DFT results

r2SCAN+U gives rh-In2O3 a volume of the conventional unit cell (hexagonal axes, 30 atoms) of 382.5 Å³.
optB86b-vdW gives B2CLuNi2 (I4/mmm, tetragonal) a unit-cell volume (Z = 2) of 125.5 Å³.